Calculated properties

HSE predicts that Hf on Y's site in YF3 (space group P63/m) has a transition level above valence band (+1/0) of 8.38 eV, a transition level below conduction band (+1/0) of 2.05 eV, a transition level above valence band (-2/-3) of 10.39 eV and a transition level below conduction band (-2/-3) of 0.04 eV. r²SCAN predicts that YSc2Ti3B12 (space group P6/mmm) has a volume of 9.6 Å³ per atom.